Calculated properties

Calculations on rock-salt HfC (Fm-3m) with the Boltzmann equation for a metal (on r²SCAN's electron-phonon coupling, with PBEsol's spin-orbit correction) yield a r2SCAN electron mean free path at 300 K, including any spin-orbit correction of 25.3 nm, a phonon-limited electrical resistivity at 300 K of 14.88 uOhm cm, an electron transport relaxation time τ_tr at 300 K (Drude model, r2SCAN, incl. any SOC correction) of 28.8 fs, a r2SCAN electrical resistivity anisotropy ratio (max/min, including any SOC correction) of 1.00 and a phonon-limited resistivity at 300 K along the most conductive direction (r2SCAN, with any spin-orbit correction) of 14.88 uOhm cm. In experiments on it, the resistivity is 37 μΩ cm (298 K).